tetragonal TiRhPdZn [I-4m2] by r²SCAN -> DOS at the Fermi level 0.34 per eV per atom
orthorhombic UReC2 [Pnma] by r²SCAN -> DOS at the Fermi level 0.48 per eV per atom
Sc2Rh5CuSi2 [P4/mbm] by r²SCAN -> DOS at the Fermi level 0.36 per eV per atom
orthorhombic La3Mg2Ga [Cmmm] by r²SCAN -> DOS at the Fermi level 0.99 per eV per atom
orthorhombic Ba5SrCa2 [Cmcm] by r²SCAN -> DOS at the Fermi level 0.92 per eV per atom
tetragonal Ti12RhAl3 [P4/mmm] by r²SCAN -> DOS at the Fermi level 1.08 per eV per atom
hexagonal Ti3Ni2In3 [P-62m] by r²SCAN -> DOS at the Fermi level 0.65 per eV per atom
tetragonal Ti3AuGa2 [P4/mmm] by r²SCAN -> DOS at the Fermi level 0.71 per eV per atom
monoclinic PdCuGe [C2/m] by r²SCAN -> DOS at the Fermi level 0.23 per eV per atom
orthorhombic Y3Rh2Sn7 [Cmmm] by r²SCAN -> DOS at the Fermi level 0.47 per eV per atom
tetragonal Hf2Pt2Cu2InAl [P-4m2] by r²SCAN -> DOS at the Fermi level 0.36 per eV per atom
LaRh2As2 [C2/m] by r²SCAN -> DOS at the Fermi level 0.43 per eV per atom
PdSbTe [P21/c] by r2SCAN+rVV10 -> DOS at the Fermi level 0.47 per eV per atom
Ni2MnTe3 [C2/m] by r²SCAN -> DOS at the Fermi level 0.66 per eV per atom
orthorhombic La3SbP2 [Immm] by r2SCAN+rVV10 -> DOS at the Fermi level 0.057 per eV per atom
tetragonal Ca4Au2N [I4/mmm] by r²SCAN -> DOS at the Fermi level 0.32 per eV per atom